Within r2SCAN+U, Ba4SrMn2O9 (P321) is found to have a shear elastic modulus of 47.5 GPa, a modulus of elasticity of 122 GPa, a Poisson's ratio of 0.28, a density of 5.93 g/cm^3, a K of 92.8 GPa and an elastic anisotropy (universal index) of 0.40. Ag2AlInO4 (C2/m, #12) was studied in r2SCAN+rVV10, where its calculated energy gap equals 1.28 eV.